First-principles data

compound & symmetry & method & result \\
\hline
Pd$_4$CuSe$_8$ & F$\bar{4}$3m, #216 & DFT (r2SCAN) & energy above the ground-state hull 18 meV/atom; cohesive energy 3.42 eV per atom; DOS at E$_F$ 0.39 per eV per atom; bare electronic specific heat coefficient γ 12.0 mJ/(mol K²); calculated density 6.59 g/cm^3 \\
Y2Pt3AuSi4 & P-4m2 & DFT (r2SCAN) & energy above the ground-state hull 0.0 meV/atom; cohesive energy 5.78 eV per atom; DOS at E$_F$ 0.35 per eV per atom; bare electronic specific heat coefficient γ 8.3 mJ/(mol K²); calculated density 10.2 g/cm^3; E$_{form}$ (SOC) -1.042 eV per atom \\
SnPdAu$_2$ & P4/mmm, #123 & DFT (r2SCAN) & energy above the ground-state hull 101 meV/atom; cohesive energy 3.70 eV per atom; DOS at E$_F$ 0.42 per eV per atom; bare electronic specific heat coefficient γ 4.00 mJ/(mol K²); calculated density 14.41 g/cm^3; E$_{form}$ (SOC) -0.149 eV per atom \\
BiSnLa$_4$Te$_2$ & P2/m, #10 & r2SCAN+rVV10 & energy above the ground-state hull 7 meV/atom; cohesive energy 5.02 eV per atom; DOS at E$_F$ 0.31 per eV per atom; bare electronic specific heat coefficient γ 5.76 mJ/(mol K²); calculated density 6.74 g/cm^3; E$_{form}$ (SOC) -1.520 eV per atom \\
Ni$_{10}$ScSr & Pmmm, #47 & DFT (r2SCAN) & energy above the ground-state hull 32 meV/atom; cohesive energy 4.48 eV per atom; DOS at E$_F$ 0.78 per eV per atom; bare electronic specific heat coefficient γ 22.0 mJ/(mol K²); calculated density 7.47 g/cm^3 \\
La8MgGa2 & Immm & DFT (r2SCAN) & energy above the ground-state hull 73 meV/atom; cohesive energy 3.76 eV per atom; DOS at E$_F$ 1.22 per eV per atom; bare electronic specific heat coefficient γ 31.6 mJ/(mol K²); calculated density 6.09 g/cm^3 \\
HgEuRbSe$_3$ & Cmcm, #63 & r2SCAN+rVV10 & energy above the ground-state hull 29 meV/atom; cohesive energy 3.29 eV per atom; DOS at E$_F$ 0.49 per eV per atom; bare electronic specific heat coefficient γ 6.90 mJ/(mol K²); calculated density 6.20 g/cm^3; E$_{form}$ (SOC) -1.295 eV per atom \\
IrCoY$_2$B$_2$N$_2$ & P$\bar{4}$m2, #115 & DFT (r2SCAN) & energy above the ground-state hull 0.0 meV/atom; cohesive energy 6.51 eV per atom; DOS at E$_F$ 0.19 per eV per atom; bare electronic specific heat coefficient γ 3.52 mJ/(mol K²); calculated density 8.28 g/cm^3; E$_{form}$ (SOC) -1.251 eV per atom \\
Mn$_2$P$_5$O$_{15}$ & P2/c, #13 & r2SCAN+U & energy above the ground-state hull 32 meV/atom; DOS at E$_F$ 0.13 per eV per atom; bare electronic specific heat coefficient γ 6.8 mJ/(mol K²); calculated density 3.06 g/cm^3 \\
BiAgTeO$_6$ & P$\bar{3}$1c, #163 & DFT (r2SCAN) & energy above the ground-state hull 99 meV/atom; cohesive energy 3.52 eV per atom; DOS at E$_F$ 0.10 per eV per atom; bare electronic specific heat coefficient γ 2.16 mJ/(mol K²); calculated density 7.02 g/cm^3; E$_{form}$ (SOC) -0.745 eV per atom \\
Zn$_3$Ru$_2$Ca & P6/mmm, #191 & DFT (r2SCAN) & energy above the ground-state hull 69 meV/atom; cohesive energy 3.31 eV per atom; DOS at E$_F$ 0.35 per eV per atom; bare electronic specific heat coefficient γ 5.04 mJ/(mol K²); calculated density 7.33 g/cm^3 \\
Ba2AgIn & P21/m & DFT (r2SCAN) & energy above the ground-state hull 31 meV/atom; cohesive energy 2.73 eV per atom; DOS at E$_F$ 0.25 per eV per atom; bare electronic specific heat coefficient γ 2.32 mJ/(mol K²); calculated density 5.29 g/cm^3 \\
CuZrMg & P$\bar{6}$2m, #189 & DFT (r2SCAN) & energy above the ground-state hull 78 meV/atom; cohesive energy 3.82 eV per atom; DOS at E$_F$ 0.78 per eV per atom; bare electronic specific heat coefficient γ 5.49 mJ/(mol K²); calculated density 5.46 g/cm^3 \\
Sr2Ag3Zn4Sn & P-4m2 & DFT (r2SCAN) & energy above the ground-state hull 80 meV/atom; cohesive energy 2.39 eV per atom; DOS at E$_F$ 0.51 per eV per atom; bare electronic specific heat coefficient γ 11.9 mJ/(mol K²); calculated density 6.60 g/cm^3; E$_{form}$ (SOC) -0.256 eV per atom \\
AuNi$_4$Y$_2$Ge$_3$ & P$\bar{4}$m2, #115 & DFT (r2SCAN) & energy above the ground-state hull 79 meV/atom; cohesive energy 4.80 eV per atom; DOS at E$_F$ 0.65 per eV per atom; bare electronic specific heat coefficient γ 15.4 mJ/(mol K²); calculated density 8.47 g/cm^3; E$_{form}$ (SOC) -0.618 eV per atom \\
ZnRuHf$_6$ & I4/mmm, #139 & DFT (r2SCAN) & energy above the ground-state hull 72 meV/atom; cohesive energy 5.96 eV per atom; DOS at E$_F$ 0.68 per eV per atom; bare electronic specific heat coefficient γ 12.88 mJ/(mol K²); calculated density 13.02 g/cm^3; E$_{form}$ (SOC) -0.225 eV per atom \\
La6As3PS2 & C2/m & r2SCAN+rVV10 & energy above the ground-state hull 7 meV/atom; cohesive energy 5.76 eV per atom; DOS at E$_F$ 0.31 per eV per atom; bare electronic specific heat coefficient γ 8.8 mJ/(mol K²); calculated density 5.75 g/cm^3 \\
IrSc$_2$Y & Cmcm, #63 & DFT (r2SCAN) & energy above the ground-state hull 61 meV/atom; cohesive energy 5.44 eV per atom; DOS at E$_F$ 1.15 per eV per atom; bare electronic specific heat coefficient γ 10.80 mJ/(mol K²); calculated density 6.64 g/cm^3; E$_{form}$ (SOC) -0.609 eV per atom \\
Ir$_3$Ru & I4/mmm, #139 & DFT (r2SCAN) & energy above the ground-state hull 4 meV/atom; cohesive energy 6.95 eV per atom; DOS at E$_F$ 0.83 per eV per atom; bare electronic specific heat coefficient γ 7.80 mJ/(mol K²); calculated density 20.07 g/cm^3; E$_{form}$ (SOC) -0.045 eV per atom \\
AuY$_7$S$_5$ & Cmcm, #63 & DFT (r2SCAN) & energy above the ground-state hull 2 meV/atom; cohesive energy 5.54 eV per atom; DOS at E$_F$ 0.50 per eV per atom; bare electronic specific heat coefficient γ 15.2 mJ/(mol K²); calculated density 5.50 g/cm^3; E$_{form}$ (SOC) -1.930 eV per atom \\
BiMg$_3$ & I4/mmm, #139 & DFT (r2SCAN) & energy above the ground-state hull 116 meV/atom; cohesive energy 1.94 eV per atom; DOS at E$_F$ 0.36 per eV per atom; bare electronic specific heat coefficient γ 3.36 mJ/(mol K²); calculated density 4.86 g/cm^3; E$_{form}$ (SOC) -0.062 eV per atom \\
FeP2O7 & P21/m & r2SCAN+U & energy above the ground-state hull 105 meV/atom; DOS at E$_F$ 0.37 per eV per atom; bare electronic specific heat coefficient γ 8.8 mJ/(mol K²); calculated density 2.71 g/cm^3 \\
In$_4$PdNi & I4/mcm, #140 & DFT (r2SCAN) & energy above the ground-state hull 72 meV/atom; cohesive energy 3.34 eV per atom; DOS at E$_F$ 0.43 per eV per atom; bare electronic specific heat coefficient γ 6.12 mJ/(mol K²); calculated density 8.79 g/cm^3 \\
InAg$_5$Ba & Pnma, #62 & DFT (r2SCAN) & energy above the ground-state hull 1 meV/atom; cohesive energy 2.90 eV per atom; DOS at E$_F$ 0.31 per eV per atom; bare electronic specific heat coefficient γ 5.04 mJ/(mol K²); calculated density 8.44 g/cm^3 \\